{"formula": "Br9Cs3Sc2", "sg": "P63/mmc, #194", "xc": "r2SCAN+rVV10", "cell volume [Å³]": 955.1, "number of formula units Z": 2}